Simulation summary

Compound  Symmetry  Theory  Result
Rb3ScS3  C2/m, no. 12  r2SCAN+rVV10  energy above hull 0.0 meV/atom; cohesive energy 3.97 eV/atom; density 2.83 g/cm³
Ca16Mg12Al  Cm  r²SCAN  nearest neighbours (Mg–Mg) 3.06 Å; nearest neighbours (Mg–Al) 3.15 Å; nearest neighbours (Ca–Al) 3.29 Å; nearest neighbours (Ca–Mg) 3.41 Å; nearest neighbours (Ca–Ca) 3.47 Å